Simulation summary

According to r2SCAN+U shifted to the HSE06 gap, Ac2FeNpO8 in P-1 has a computed absorption edge offset above Eg of 0.08 eV, an E_onset (direct absorption, α = 10/μm) of 3.42 eV, a 589 nm absorption coefficient due to k-conserving transitions of 0.00 per μm and a photovoltaic efficiency limit of a 0.5 μm film from direct optical transitions of 13.6 %.
According to r2SCAN+rVV10 shifted to the HSE06 gap, rhombohedral YBiTe3 in R3m, no. 160 has a computed absorption edge offset above Eg of 0.00 eV, an E_onset (direct absorption, α = 10/μm) of 1.68 eV, a 589 nm absorption coefficient due to k-conserving transitions of 27 per μm and a photovoltaic efficiency limit of a 0.5 μm film from direct optical transitions of 32.8 %.
According to r2SCAN shifted to the HSE06 gap + spin-orbit coupling, HgCdI4 in P-4m2 has a computed absorption edge offset above Eg of 0.10 eV, an E_onset (direct absorption, α = 10/μm) of 3.12 eV, a 589 nm absorption coefficient due to k-conserving transitions of 0.00 per μm and a photovoltaic efficiency limit of a 0.5 μm film from direct optical transitions of 16.2 %.
According to r2SCAN shifted to the HSE06 gap, tetragonal CaGd2S2F4 in I4/mmm, no. 139 has a computed absorption edge offset above Eg of 0.55 eV, an E_onset (direct absorption, α = 10/μm) of 3.68 eV, a 589 nm absorption coefficient due to k-conserving transitions of 0.00 per μm and a photovoltaic efficiency limit of a 0.5 μm film from direct optical transitions of 2.5 %.
At the r2SCAN shifted to the HSE06 gap level, monoclinic BiCdS2Br in C2/m, no. 12 shows a computed absorption edge offset above Eg of 0.44 eV, an E_onset (direct absorption, α = 10/μm) of 3.29 eV, a 589 nm absorption coefficient due to k-conserving transitions of 0.00 per μm and a photovoltaic efficiency limit of a 0.5 μm film from direct optical transitions of 4.4 %.
At the r2SCAN shifted to the HSE06 gap level, orthorhombic BaAuSeF in Cmme, no. 67 shows a computed absorption edge offset above Eg of 0.03 eV, an E_onset (direct absorption, α = 10/μm) of 3.41 eV, a 589 nm absorption coefficient due to k-conserving transitions of 0.00 per μm and a photovoltaic efficiency limit of a 0.5 μm film from direct optical transitions of 13.4 %.
At the r2SCAN+rVV10 shifted to the HSE06 gap level, hexagonal Rb3AuO in P63/mmc, no. 194 shows a computed absorption edge offset above Eg of 0.13 eV, an E_onset (direct absorption, α = 10/μm) of 2.42 eV, a 589 nm absorption coefficient due to k-conserving transitions of 1.9 per μm and a photovoltaic efficiency limit of a 0.5 μm film from direct optical transitions of 19.2 %.
At the r2SCAN+rVV10 shifted to the HSE06 gap level, monoclinic Rb2Ag2ThSe4 in C2/m, no. 12 shows a computed absorption edge offset above Eg of 0.51 eV, an E_onset (direct absorption, α = 10/μm) of 3.29 eV, a 589 nm absorption coefficient due to k-conserving transitions of 0.059 per μm and a photovoltaic efficiency limit of a 0.5 μm film from direct optical transitions of 11.9 %.
At the r2SCAN shifted to the HSE06 gap + spin-orbit coupling level, rhombohedral NaBiTeS in R3m, no. 160 shows a computed absorption edge offset above Eg of 0.02 eV, an E_onset (direct absorption, α = 10/μm) of 1.55 eV, a 589 nm absorption coefficient due to k-conserving transitions of 25 per μm and a photovoltaic efficiency limit of a 0.5 μm film from direct optical transitions of 32.4 %.
According to r2SCAN+U shifted to the HSE06 gap, monoclinic TiNbO4 in P21/c, no. 14 has a computed absorption edge offset above Eg of 0.34 eV, an E_onset (direct absorption, α = 10/μm) of 2.13 eV, a 589 nm absorption coefficient due to k-conserving transitions of 8.4 per μm and a photovoltaic efficiency limit of a 0.5 μm film from direct optical transitions of 20.7 %.
At the r2SCAN+rVV10 shifted to the HSE06 gap level, monoclinic Rb4GeSiSe6 in Cm, no. 8 shows a computed absorption edge offset above Eg of 0.37 eV, an E_onset (direct absorption, α = 10/μm) of 3.96 eV, a 589 nm absorption coefficient due to k-conserving transitions of 0.00 per μm and a photovoltaic efficiency limit of a 0.5 μm film from direct optical transitions of 4.8 %.
At the r2SCAN+rVV10 shifted to the HSE06 gap level, trigonal La6Ge3Se14 in P3, no. 143 shows a computed absorption edge offset above Eg of 0.13 eV, an E_onset (direct absorption, α = 10/μm) of 2.77 eV, a 589 nm absorption coefficient due to k-conserving transitions of 1.9 per μm and a photovoltaic efficiency limit of a 0.5 μm film from direct optical transitions of 20.7 %.